Formula; Space group; Case; Method; Remark; Result
P63mc ZnO(10-10) on Pnma Ca2GeO4(100); -; -; r²SCAN+rVV10; -; "work of separation 1.62 J/m²; shortest distance across 2.02 Å; interface dipole 2.11 eV"
wurtzite ZnO; -; interstitial vanadium diffusion, charge state +3, unpaired electrons: 2; r²SCAN; In r2SCAN a form with the displaced host atom further from the guest, or the host further rearranged, lies up to 0.3 eV below the lowest compact form; migration barrier (in all three dimensions) 1.16 eV
tetragonal GaRbTe2; I4/mcm; (110) facet; r²SCAN+rVV10; may be polar; surface energy 0.80 J/m²
monoclinic Al4GaInN5As; Cm; -; GGA-PBEsol; -; calculated band gap 0.00 eV
tetragonal Zn2ScCa; P4/mmm; -; r²SCAN; -; "field gradient Vzz (Ca) -1.67 ×10²¹ V/m²; field gradient's asymmetry (Ca) 0.00; quadrupole coupling size (Ca) 1.64 MHz; highest NQR line (Ca) 0.352 MHz; field gradient Vzz (Sc) 2.34 ×10²¹ V/m²; field gradient's asymmetry (Sc) 0.00"
Ag (111)/K3P (10-10), fit 2; -; -; r²SCAN+rVV10; -; "shortest distance across 2.98 Å; interface dipole 2.50 eV"
RbGeSbBr6; P312; -; r²SCAN+rVV10; -; "hole mass (in the ab plane) 11 m_e; hole mass (along c) 6.3 m_e"
YMn2Al2C; P4/mmm; -; r²SCAN; -; "interband ε2 (0.5 eV) 66; interband ε2 (0.75 eV) 28; interband ε2 (1 eV) 34; interband ε2 (1.25 eV) 25; interband ε2 (1.5 eV) 21; interband ε2 (2 eV) 18"
amorphous Se61Te28As11; -; -; r²SCAN+rVV10; a learned potential made the glass; "harmonic heat capacity (500 K) 0.267 J/(g K); harmonic heat capacity (600 K) 0.268 J/(g K)"
tetragonal SnHf2; I4/mmm; under biaxial strain of +3% in the (001) plane, other dimensions fixed; GGA-PBEsol; doubtful: the average over energy may be far from the value at the Fermi level itself, and can even change the other way; density of states within about 0.2 eV of the Fermi level 0.536 states/eV per atom
MgZnTe2; P-4m2; Al on Mg's site; r²SCAN+rVV10 with HSE06 band edges; further charges may be stable; "transition level above valence band (+1/-1) 2.47 eV; transition level below conduction band (+1/-1) 0.08 eV"
Cr2SeS2; Immm; -; r²SCAN; -; "bulk over shear modulus 1.64; longitudinal sound speed 5.81 km/s; transverse sound speed 3.36 km/s; mean sound speed 3.73 km/s; Debye temperature 417 K; minimum lattice thermal conductivity 0.98 W/(m K)"
beta-SnS; -; nitrogen incorporated on the sulfur sublattice; HSE; By its imaginary polar vibration the perfect crystal would distort at 0 K, and these numbers are for the undistorted form; "transition level above valence band (0/-1) 0.00 eV; transition level below conduction band (0/-1) 0.57 eV"
triclinic C18H30CdN4O6S2; P-1; -; r²SCAN+rVV10; -; "electrons per atom (filled shells, C 2p) 2.9; band centre from the valence band top (filled shells, C 2p) -5.04 eV; electrons per atom (filled shells, O 2p) 4.9; band centre from the valence band top (filled shells, O 2p) -3.31 eV; electrons per atom (filled shells, S 3p) 1.5; band centre from the valence band top (filled shells, S 3p) -6.99 eV"
tetragonal Cu2BeBr4; I-42m; -; PET-OMAD-S (machine-learned potential); -; formation energy -0.67 eV per atom
trigonal MoVTaO6; P-31c; -; r²SCAN+U; -; "site moments (Ta) 0.05 μB; site moments (V) 1.49 μB; site moments (Mo) 1.28 μB"
rhombohedral AlGa4In2P7; R3m; -; vdW-DF-cx; doubtful: it includes the strain energy of another functional's geometry; formation energy -0.33 eV per atom
orthorhombic Sc5SbS4; Immm; (001) facet, top layer half a plane of ScSb, then S; r²SCAN; -; "outer atoms move out from slab middle (Sc) -0.46 Å; outer atoms move out from slab middle (Sb) 0.30 Å"
Gd8GaAl7O24; P-1; (021) surface; r²SCAN; -; surface ionization energy 6.61 eV
triclinic VYSe2S2; P-1; -; r²SCAN+rVV10; -; "bulk over shear modulus 1.94; longitudinal sound speed 2.99 km/s; transverse sound speed 1.65 km/s; mean sound speed 1.84 km/s; Debye temperature 186 K; minimum lattice thermal conductivity 0.40 W/(m K)"
orthorhombic AlCr2VB4; Pmmm; (100) facet, top layer Cr2B2, then VAlB2 and, on the other side, top layer VAlB2, then Cr2B2; r²SCAN; -; "mean surface energy 3.36 J/m²; mean tensile surface stress averaged over directions 1.8 N/m"
monoclinic NiPtS4; P2/m; -; vdW-DF-cx; doubtful: it relaxed to a cell whose proportions differ from the given one's by over 8%; density of states within about 0.2 eV of the Fermi level 0.384 states/eV per atom
trigonal MgGeTeO6; P-31c; -; r²SCAN; -; bulk modulus 138 GPa
hexagonal AlLaGe; P6_3/mmc; strontium incorporated on the lanthanum sublattice (site 1 of 2), 1/12 substitution; GGA-PBEsol; -; density of states within about 0.4 eV of the Fermi level 0.361 states/eV per atom